Computed values

At the r2SCAN+rVV10 shifted to the HSE06 gap level, Re$_2$S$_3$Se (space group No. 2) shows a refractive index at 589 nm (nearly perpendicular to the ab plane) of 3.09, a refractive index at 589 nm (at 31° from b) of 4.30 and a refractive index at 589 nm (at 3° from a) of 4.68.
At the r2SCAN level, Nb3Rh3Pd2 (space group Immm) shows a colour CIELAB (L*) of 83, a colour CIELAB (a*) of 2, a colour CIELAB (b*) of 0.00 and a colour CIELAB (C*) of 2.
At the HSE06 level, SrCuSn2Si (space group I4mm) (on the lattice of SrPtSn2Si) shows a lowest optical phonon at the zone centre (negative if imaginary) of 83.20 cm⁻¹.
At the r2SCAN+rVV10 level, HgAlICl4 (space group C2/m) shows a field gradient Vzz (Al) of 2.05 ×10²¹ V/m², a field gradient's asymmetry (Al) of 0.99, a quadrupole coupling size (Al) of 7.27 MHz, a highest NQR line (Al) of 1.92 MHz, a field gradient Vzz (I) of 65.7 ×10²¹ V/m² and a field gradient's asymmetry (I) of 0.80.
According to HSE06, Na$_2$PS$_4$Tl (space group No. 121) has a volume of 25.3 Å³/atom.
According to r2SCAN, Cu$_2$MnZn (space group No. 225) has a site moments (Mn) of 3.84 μB, a site moments (Cu) of 0.06 μB and a site moments (Zn) of -0.04 μB.
According to PBEsol, B$_2$LaRuZn (space group No. 119) has a density of states within about 0.2 eV of the Fermi level of 0.669 states/eV per atom, a shear modulus (Hill average) of 66.51 GPa, a Young's modulus (Hill average) of 168.9 GPa, an elastic constant C11 of 227.2 GPa, an elastic constant C12 of 90.81 GPa and an elastic constant C13 of 82.14 GPa.
At the r2SCAN level, Ba$_2$Ga$_6$O$_{11}$ (space group No. 58) shows a volume of 13.6 Å³/atom.
According to LDA, BeHgMg$_2$Te$_6$Zn$_2$ (space group No. 5) (remark: doubtful: it includes the strain energy of another functional's geometry) has a formation energy of -0.46 eV/atom.
At the r2SCAN level, γ-Zn3(PO4)2 (space group P21/c) (temperature: 300) shows a lattice thermal conductivity in its best direction at 300 K by the Boltzmann equation in r2SCAN of 1.74 W/(m K), a mean lattice thermal conductivity with one isotope of each element at 300 K by the Boltzmann equation in r2SCAN of 1.38 W/(m K), a share of the heat-carrying phonons' scattering that is by four-phonon collisions at 300 K by the Boltzmann equation in r2SCAN of 22.0 %, a free path beyond which half of the heat is carried at 300 K by the Boltzmann equation in r2SCAN of 5.8 nm, a lattice thermal conductivity along a at 300 K by the Boltzmann equation in r2SCAN of 1.44 W/(m K) and a lattice thermal conductivity along b at 300 K by the Boltzmann equation in r2SCAN of 0.99 W/(m K).
According to r2SCAN+U, Ba3Ni6V2O8(AsO4)4 (space group P1) has an electrons per atom (filled shells, Ba 5p) of 5.9, a band centre from the valence band top (filled shells, Ba 5p) of -10.63 eV, an electrons per atom (filled shells, Ni 3d) of 8.2, a band centre from the valence band top (filled shells, Ni 3d) of -2.33 eV, an electrons per atom (filled shells, V 3d) of 2.9 and a band centre from the valence band top (filled shells, V 3d) of -3.31 eV.
According to r2SCAN, a neutral Ge vacancy in PrAg2Ge2 (space group I4/mmm) (Ge-rich) has a unrelaxed formation energy of 1.62 eV and a change of net moment without 4f moments of 0.0 μB.
At the r2SCAN+rVV10 level, alpha-Sn (space group Fd-3m) shows a density of states within about 0.2 eV of the Fermi level of 0.028 states/eV per atom.
At the r2SCAN + spin-orbit coupling level, Se$_2$Te (space group No. 166) (remark: The undoped crystal's own electrons and holes change the coefficient by 10 μV/K or more up to 10¹⁹ per cm³ at 300 K, up to 10²⁰ at 600 K and up to 10²⁰ at 900 K, and the second set's often at heavier doping and lower temperature too. Those values, of which some even have their sign reversed, hang on the gap, and on giving electrons and holes the same relaxation time. r2SCAN usually makes a gap too narrow. HSE06 gives these bands a gap of 0.32 eV) shows a undoped conductivity over relaxation time (300 K) of 0.11 ×10¹⁸ per Ω m s, a undoped conductivity over relaxation time (600 K) of 1.2 ×10¹⁸ per Ω m s and a undoped conductivity over relaxation time (900 K) of 3.2 ×10¹⁸ per Ω m s.
According to r2SCAN + spin-orbit coupling, electron carriers in barium holmium niobate (space group No. 225) has a Seebeck coefficient at 600 K (doping 1e+18 per cm³) of -736 μV/K, a Seebeck coefficient at 600 K (doping 1e+19 per cm³) of -538 μV/K, a Seebeck coefficient at 600 K (doping 1e+20 per cm³) of -340 μV/K and a Seebeck coefficient at 600 K (doping 1e+21 per cm³) of -146 μV/K.
According to r2SCAN, SrRu2O6 (space group P63/mcm) has a mean Bader basin volume (Sr) of 18.1 Å³, a mean Bader basin volume (Ru) of 10.0 Å³ and a mean Bader basin volume (O) of 14.4 Å³.